Simulation summary

Zr2Co2FeNi (C2/m) by DFT (LDA) (remark: another spin order may be lower) => total spin moment 2.61 μB/formula unit